Calculated properties

compound & theory & 44 component of the elastic stiffness tensor in Voigt notation [GPa] & 55 component of the elastic stiffness tensor in Voigt notation [GPa] & 66 component of the elastic stiffness tensor in Voigt notation [GPa] \\
\hline
C49 hafnium disilicide & r2SCAN meta-GGA & 112 & 128 & 116 \\